Computed values

Q: What does DFT-r2SCAN give for BiHfTi2 [No. 123]?
A: The Ti-projected spin moment magnitude from a calculation with spin-orbit coupling is 1.07 μ_B.

Task: estimate the DFT-r2SCAN result for F6ReZn [No. 148].
Answer: Re-projected spin moment magnitude from a calculation with spin-orbit coupling 1.46 μ_B

Task: estimate the DFT-r2SCAN result for FeIr2Nb [No. 123].
Answer: Fe-projected spin moment magnitude from a calculation with spin-orbit coupling 2.76 μ_B

Q: What does DFT-r2SCAN give for Au2TaV2 [No. 139]?
A: The V-projected spin moment magnitude from a calculation with spin-orbit coupling is 1.79 μ_B.

Task: estimate the r²SCAN+rVV10 result for Ag2Na2Te4U [No. 12].
Answer: U-projected spin moment magnitude from a calculation with spin-orbit coupling 2.09 μ_B

Q: What does r²SCAN+U give for CoCs2F6Tl [No. 71]?
A: The Co-projected spin moment magnitude from a calculation with spin-orbit coupling is 3.13 μ_B.

Q: What does DFT-r2SCAN give for Ni2Pd3Pt3 [Immm]?
A: The Ni-projected spin moment magnitude from a calculation with spin-orbit coupling is 1.07 μ_B and the net spin moment μ_S from a spin-orbit calculation is 3.81 μB per formula unit.

Q: What does r²SCAN+rVV10 give for Cl4NpS4 [No. 12]?
A: The Np-projected spin moment magnitude from a calculation with spin-orbit coupling is 2.71 μ_B and the net spin moment μ_S from a spin-orbit calculation is 2.90 μB per formula unit.

Q: What does r²SCAN+U+rVV10 give for AuBr5Fe [No. 15]?
A: The Fe-projected spin moment magnitude from a calculation with spin-orbit coupling is 3.82 μ_B.

Task: estimate the DFT-r2SCAN result for Ba2CeN4Pa [No. 10].
Answer: Ce-projected spin moment magnitude from a calculation with spin-orbit coupling 0.18 μ_B and net spin moment μ_S from a spin-orbit calculation 0.33 μB per formula unit

Q: What does DFT-r2SCAN give for MnPTa [No. 189]?
A: The Mn-projected spin moment magnitude from a calculation with spin-orbit coupling is 2.37 μ_B and the net spin moment μ_S from a spin-orbit calculation is 0.73 μB per formula unit.

Task: estimate the r²SCAN+rVV10 result for Ba2InCmTe5 [Cmc21].
Answer: Cm-site μ_spin magnitude (incl. SO coupling) 6.65 μ_B

Q: What does DFT-r2SCAN give for AgB2HfO6 [No. 15]?
A: The Ag-projected spin moment magnitude from a calculation with spin-orbit coupling is 0.39 μ_B.

Q: What does r²SCAN+U+rVV10 give for Br6MnRbTl2 [No. 1]?
A: The Mn-projected spin moment magnitude from a calculation with spin-orbit coupling is 4.02 μ_B and the net spin moment μ_S from a spin-orbit calculation is 4.01 μB per formula unit.

Task: estimate the DFT-r2SCAN result for YCm5N6 [C2/m].
Answer: Cm-site μ_spin magnitude (incl. SO coupling) 6.30 μ_B and net spin moment μ_S from a spin-orbit calculation 34.07 μB per formula unit

Q: What does DFT-r2SCAN give for CoPt2V [No. 123]?
A: The V-projected spin moment magnitude from a calculation with spin-orbit coupling is 1.83 μ_B, the Co-projected spin moment magnitude from a calculation with spin-orbit coupling is 1.79 μ_B and the net spin moment μ_S from a spin-orbit calculation is 0.10 μB per formula unit.